* 4H-SiC (P63mc), -3.6% biaxial strain in the (0001) plane: PBEsol on HSE06 bands + spin-orbit coupling (remark: doubtful) electron mobility at 300 K (in the strained plane, on average) 1240 cm²/(V s) [observed: unstrained SiC (4H, P63mc): electron mobility 1000 cm²/(V s) (bulk mobility)]